First-principles data

ordered Hf0.5Ti0.5Nb3 (No. 65), Ta on the Nb site (TaNb) (next to 2 Hf, 10 Nb and 2 Ti), 1 in 24 by r2SCAN -> electronic DOS in a window of about ±0.4 eV centered on the Fermi energy 1.447 states/eV per atom
Li3MgPd4Zn4 (No. 8) by r2SCAN -> electronic DOS in a window of about ±0.4 eV centered on the Fermi energy 0.251 states/eV per atom
Co2Pd3Pt3 (No. 69) by r2SCAN (remark: not the ground state) -> electronic DOS in a window of about ±0.4 eV centered on the Fermi energy 0.978 states/eV per atom, highest spin moment of any atom 2.384 Bohr magnetons
Ca2PdZn7 (C222), Y substituting for Ca, 1 in 6 by r2SCAN+SOC (remark: doubtful) -> electronic DOS in a window of about ±0.4 eV centered on the Fermi energy 0.389 states/eV per atom
Al (No. 225), neutral O interstitial defect (O_i), 27-atom cell by LDA (remark: doubtful: the k-mesh, or the interpolation on it, may be too coarse) -> electronic DOS in a window of about ±0.4 eV centered on the Fermi energy 0.372 states/eV per atom
D022 TiAl3, Pd on the Al site (PdAl) (site 2 of 2), 1 in 27 by r2SCAN -> electronic DOS in a window of about ±0.4 eV centered on the Fermi energy 0.505 states/eV per atom
Co2Ag2CuRu (C2/m) by HSE06 -> electronic DOS in a window of about ±0.4 eV centered on the Fermi energy 0.338 states/eV per atom, spin polarization around the Fermi energy -29.00 %, highest spin moment of any atom 2.275 Bohr magnetons
Co8FeAg (No. 13), 2 + 2 superlattice by HSE06 -> electronic DOS in a window of about ±0.4 eV centered on the Fermi energy 0.270 states/eV per atom, spin polarization around the Fermi energy -18.18 %, highest spin moment of any atom 3.129 Bohr magnetons
Zr6CN4O (No. 5), -1.5% biaxial strain in the (001) plane by HSE06 -> electronic DOS in a window of about ±0.4 eV centered on the Fermi energy 0.241 states/eV per atom, energy relative to the unstrained structure 8.371 meV atom⁻¹, half-trace of the in-plane stress tensor (compression negative) -7.409 GPa
TiCo2Al3 (No. 123) by HISS -> electronic DOS in a window of about ±0.4 eV centered on the Fermi energy 0.305 states/eV per atom
Ge4S2Se5Te (No. 156) by HSE06+D3(BJ) -> electronic DOS in a window of about ±0.4 eV centered on the Fermi energy 0.193 states/eV per atom
Hf3TiSe7Te (P3m1), on the lattice of Hf3ZrSe7Te by r2SCAN+rVV10 -> electronic DOS in a window of about ±0.4 eV centered on the Fermi energy 0.201 states/eV per atom
GdCuGe (P63/mmc), Sn substituting for Ge, 1 in 8 by PBEsol -> electronic DOS in a window of about ±0.4 eV centered on the Fermi energy 0.474 states/eV per atom, spin polarization around the Fermi energy -2.86 %, total spin magnetic moment of the cell 56.35 Bohr magnetons, highest spin moment of any atom 7.001 Bohr magnetons
Ni3InSn2 (No. 191), neutral missing In atom (VIn), 36-atom cell by PBEsol -> electronic DOS in a window of about ±0.4 eV centered on the Fermi energy 0.490 states/eV per atom
Co5Al6 (No. 71) by PBEsol -> electronic DOS in a window of about ±0.4 eV centered on the Fermi energy 0.461 states/eV per atom, GH 107.5 GPa, Hill-averaged Young's modulus 266.6 GPa, isotropic Poisson ratio (VRH) 0.240, polycrystalline longitudinal elastic wave velocity vl 7.429 km s⁻¹, polycrystalline transverse sound velocity 4.345 km s⁻¹
HfVGa (No. 74), W on the vanadium site (W_V), 1 in 12 by WC -> electronic DOS in a window of about ±0.4 eV centered on the Fermi energy 0.917 states/eV per atom